Calculated properties

## FeRhPtCu [F-43m]
r²SCAN results
absolute local spin moment on Fe including SOC: 3.39 Bohr magnetons
absolute local spin moment on Rh including SOC: 0.79 Bohr magnetons
absolute local spin moment on Pt including SOC: 0.40 Bohr magnetons
spin contribution to the total magnetic moment with SOC: 4.42 μB per formula unit

## LaCo9Si4 [I4/mcm], double counting: fixed, bands: pbesol, kelvin: 600
PBEsol+DMFT at 600 K with a fixed double counting results
proportion of states on the magnetic ions at the poorer edge of the DMFT band gap, defined as 0 if the gap is absent or set by a broad band: 0.00 %

## S in place of Si at the interface of WSi2(110) on Si(001), 1.12×10¹⁴ per cm²
HSE06 results
remark: an idealized interface; the same calculation in r2SCAN failed its lab check
electron barrier height: 1.01 eV
Schottky barrier height for holes: 0.14 eV

## ScPdSn [P-62c], 119Sn Mössbauer spectrum
r²SCAN results
Sn Mössbauer shift δ (w.r.t. CaSnO3 or SnO2): 1.69 mm/s
quadrupolar splitting for Sn: 1.00 mm/s
Vzz(Sn): -10.9 ×10²¹ V/m²
asymmetry parameter of the electric field gradient at Sn: 0.82

## Tl5Se2I [I4/mcm]
r²SCAN+rVV10 and r²SCAN results
Fröhlich α (electrons): 0.872
electron polaron stabilization energy: 13 meV
polaron effective mass m*p (electron): 0.26 mₑ
Fröhlich α (holes): 1.06
hole polaron binding energy: 16 meV
hole polaron effective mass: 0.36 mₑ

## Pnma CaMnO3 (100)/Cmcm CaPtO3 (110)
r²SCAN+rVV10 with HSE06 band edges results
valence band offset ΔEv (positive if lower in the substrate): -1.02 eV
conduction band offset ΔEc (positive if lower in the substrate): -2.22 eV

## Ra2HgSb2 [Ibam]
r²SCAN+rVV10 results
atomic volume: 40.2 Å3/atom

## Nb2Mo5Co [Pmmm]
HISS results
average DOS within approximately ±0.2 eV of the Fermi level: 0.361 states/eV per atom
spin polarization near EF: 7.59 %
largest atomic spin magnetic moment: 1.919 Bohr magnetons